First-principles data

C2 Ge1 Pb3 (space group #156)
functional: DFT-r2SCAN
volume of the unit cell: 137.2 Å³
number of formula units Z: 1

ZrTiO4 (space group P2/c)
functional: r2SCAN+rVV10
unit cell volume: 126.2 Å³
number of atoms in the cell: 12

Al5 As1 N4 (space group #82)
functional: DFT-PBE
cell volume V: 250.1 Å³
number of atoms in the cell: 20

Be2 Co1 Ni2 Tm1 (space group #65)
functional: DFT-PBE
conventional cell volume (Z = 2): 145.0 Å³

Mg2Zn3CdO6 (space group P1)
functional: DFT-r2SCAN
unit cell volume (12 atoms): 149.4 Å³

Cu1 Ni2 Pt1 (space group #123)
functional: DFT-PBEsol
unit cell volume: 47.41 Å³
number of atoms in the cell: 4
volume per atom: 11.85 Å³

SrB6 (space group Pm-3m)
functional: MS2
cell volume V: 72.80 Å³
number of formula units Z: 1

Ba2BiSbO6 (space group C2/m)
functional: DFT-r2SCAN
cell volume V (Z = 2): 314.4 Å³

Ga3 In1 Mg2 O8 (space group #166)
functional: DFT-PBEsol
unit-cell volume (hexagonal axes): 463.8 Å³
number of formula units Z: 3

B1 hafnium mononitride
functional: revPBE
volume of the conventional unit cell: 95.20 Å³
number of atoms in the cell: 8

layered perovskite strontium pyroniobate (space group #36)
functional: MACE-MPA-0 (machine-learned potential)
volume of the conventional unit cell (44 atoms): 638.0 Å³

metallic lead (space group #139)
functional: CHGNet 0.3.0 (machine-learned potential)
remark: doubtful
volume of the unit cell: 64.31 Å³
number of atoms in the cell: 2

Ba1 F1 P1 Zn1 (space group #129)
functional: vdW-DF2
unit cell volume: 178.0 Å³
number of atoms in the cell: 8

Ag5 Ba2 La1 S6 (space group #12)
functional: r2SCAN+rVV10
volume of the unit cell (Z = 2): 657.7 Å³

TlBiTe2 (space group R-3m)
functional: PET-OMat-S (machine-learned potential)
volume of the conventional unit cell (hexagonal axes): 439.5 Å³
number of formula units Z: 3
volume per atom: 36.62 Å³

Ge1 K1 N1 O1 (space group #29)
functional: r2SCAN+rVV10
unit cell volume: 239.7 Å³
number of atoms in the cell: 16